compound	space group	case	theory	result
Zn3Mo2O9	P21/m	-	r²SCAN	magnetic moment 0.0 μB/atom
AlPS4	P-42c	S interstitial (S_i), in the growth that favours it most	r²SCAN+rVV10 with HSE06 band edges	formation energy with Fermi level at valence band top (charge +2) 0.56 eV; formation energy with Fermi level at valence band top (charge +1) 0.33 eV; formation energy with Fermi level at valence band top (charge 0) 0.76 eV; formation energy with Fermi level at valence band top (charge -1) 3.94 eV; formation energy with Fermi level at valence band top (charge -2) 6.45 eV